compound	theory	result
I41/amd WB(001) on I41md TaAs(001)	r2SCAN+rVV10	minimum atom–atom distance between film and substrate 2.18 Å; work function difference (WB minus TaAs) 0.289 eV
LuNiSb (110) with a TiSi (110) overlayer	r2SCAN+rVV10	minimum atom–atom distance between film and substrate 2.36 Å; interface dipole 0.382 eV
CdZnTe2 (001) [zincblende (100)] with a SrGa4 (112) overlayer	r2SCAN+rVV10	minimum atom–atom distance between film and substrate 2.51 Å; interface dipole -0.362 eV
Cu3VS4 (100) with an YRh2 (100) overlayer	r2SCAN+rVV10	minimum atom–atom distance between film and substrate 2.27 Å
bcc W (111) with a NiSb (0001) overlayer	r2SCAN+rVV10	minimum atom–atom distance between film and substrate 2.37 Å; work function difference (NiSb minus W) 0.234 eV
LaOBr (001) with an AuSn (10-11) overlayer	r2SCAN+rVV10	minimum atom–atom distance between film and substrate 3.06 Å; interface dipole 0.27 eV
HfSiO4 (100) with an Y2C (0001) overlayer	r2SCAN+rVV10	minimum atom–atom distance between film and substrate 2.36 Å; interface dipole 0.24 eV
In4Se3 (010) with a SiO2 (100) (P41212) overlayer	r2SCAN+rVV10	minimum atom–atom distance between film and substrate 2.04 Å
P63/mmc Re(0001) on Fd-3m Lu2Sn2O7(110)	r2SCAN+rVV10	minimum atom–atom distance between film and substrate 2.07 Å; interface dipole 1.34 eV
rhombohedral InSe (0001) with a WTe2 (001) overlayer	r2SCAN+rVV10	minimum atom–atom distance between film and substrate 3.79 Å; interface dipole -0.107 eV
Cu3VSe4 (100) with a Pt (100) overlayer	r2SCAN+rVV10	minimum atom–atom distance between film and substrate 2.45 Å; interface dipole 0.898 eV
HoNiSb (110) with a Ru (10-10) overlayer	r2SCAN+rVV10	minimum atom–atom distance between film and substrate 2.28 Å; interface dipole 1.15 eV
Fm-3m Rh(100) on P-4m2 AlInAs2(100) [zincblende (110)], fit 2	r2SCAN+rVV10	minimum atom–atom distance between film and substrate 2.36 Å; interface dipole 0.162 eV
Fm-3m Au(111) on Cmc21 Rb2Se3(110)	r2SCAN+rVV10	minimum atom–atom distance between film and substrate 2.55 Å; interface dipole 1.70 eV
hexagonal CdS (10-10) with a Sc2C (01-11) overlayer	r2SCAN+rVV10	minimum atom–atom distance between film and substrate 2.37 Å; interface dipole -1.32 eV
Sb2Te2Se (0001) with a SiO2 (110) (I-42d) overlayer	r2SCAN+rVV10	minimum atom–atom distance between film and substrate 2.59 Å
Cu2ZnSnS4 (100) with a Cs2PtC2 (10-10) overlayer	r2SCAN+rVV10	minimum atom–atom distance between film and substrate 3.55 Å
Pm-3m PrMg(100) on Pm-3m SrTiO3(100)	r2SCAN+rVV10	minimum atom–atom distance between film and substrate 2.57 Å; interface dipole -1.42 eV
AlAs (110) with a Zr3Te (110) overlayer	r2SCAN+rVV10	minimum atom–atom distance between film and substrate 2.70 Å; interface dipole -0.63 eV
As2Se3 (010) with a La2BiO2 (101) overlayer	r2SCAN+rVV10	minimum atom–atom distance between film and substrate 2.80 Å; interface dipole -3.00 eV
AgIn5Se8 (001) with a TmTl (100) overlayer, fit 2	r2SCAN+rVV10	minimum atom–atom distance between film and substrate 2.62 Å; interface dipole -1.84 eV
P6/mmm CoSn(0001) on F-43m YNiSb(110)	r2SCAN+rVV10	minimum atom–atom distance between film and substrate 2.38 Å; interface dipole 1.16 eV
CdTe (110) with an YRh2 (110) overlayer	r2SCAN+rVV10	minimum atom–atom distance between film and substrate 2.61 Å; interface dipole -0.238 eV
ScAlN2 (010) [wurtzite (10-10)] with a ZrSiSe (001) overlayer	r2SCAN+rVV10	minimum atom–atom distance between film and substrate 2.87 Å; interface dipole 1.20 eV